Calculated properties

crystal & space group & system & method & remark & formation energy from the elements [eV/atom] \\
\hline
Pa$_{2}$RaS$_{6}$ & #162 & - & r²SCAN+rVV10 & - & -1.93 \\
CoCuInSc & #216 & - & r²SCAN & - & -0.28 \\
TiCuSn & P63mc & - & r²SCAN+rVV10 & - & -0.22 \\
Mg$_{22}$Si$_{25}$ & #147 & spin polarization neglected & r²SCAN & - & 0.00 \\
C6H18B3Cl6N3Si3 & R3c & - & LAK & doubtful: it includes the strain energy of another functional's geometry & -0.68 \\
GdO$_{16}$V$_{4}$Y$_{3}$ & #21 & - & r²SCAN & - & -3.28 \\
MgNpO$_{6}$Pb$_{2}$ & #12 & - & r²SCAN+U & - & -2.32 \\
BRu & #109 & - & r²SCAN & - & -0.28 \\
FeNi$_{4}$S$_{4}$ & #121 & - & r²SCAN & - & -0.41 \\
Cu$_{3}$Mo$_{2}$O$_{9}$ & #2 & - & r²SCAN & - & -1.52 \\
Mg4Hf4Cu3AgIn4 & P-43m & - & GGA-PBEsol & - & -0.06 \\
BiCaISr & #166 & - & r²SCAN+rVV10 & - & -1.39 \\
CdP4 & P21/c & - & B3LYP & - & -0.12 \\
BiCuO$_{6}$V & #11 & - & r²SCAN+rVV10 & - & -1.41 \\
K$_{3}$O$_{6}$Sr$_{2}$Ta & #12 & - & r²SCAN & - & -2.63 \\
Sr2LuPO6 & Fm-3m & - & GGA-PBEsol & - & -2.95 \\
O$_{4}$PaY & #227 & - & SCAN & - & -3.98 \\
Ag$_{2}$CaS$_{2}$ & #164 & - & HSE & - & -0.99 \\
Au$_{5}$Pd & #65 & - & r²SCAN & - & -0.07 \\
AcNpO$_{6}$Sc & #163 & - & r²SCAN+U & - & -3.51 \\
MgNaRbSb & #129 & - & r²SCAN & - & -0.53 \\
AlFeMnMoV & #160 & - & DFT-LDA & doubtful: it includes the strain energy of another functional's geometry & -0.29 \\
Pb3CdS2Se2 & R3m & - & HSE & - & -0.58 \\
CN$_{3}$P & #63 & - & r²SCAN+rVV10 & - & 0.01 \\